We ran r²SCAN with HSE06 band edges on V_Zn in AlGaZn3Se6 [R3] (in the growth that favours it most) and found that its formation energy with Fermi level in mid gap is 0.81 eV.
We ran r2SCAN on BaSrZn2Ge2 [P-3m1] and found that its field gradient Vzz (Ge) is -3.10 ×10²¹ V/m², its field gradient's asymmetry (Ge) is 0.00, its quadrupole coupling size (Ge) is 14.7 MHz and its highest NQR line (Ge) is 2.45 MHz.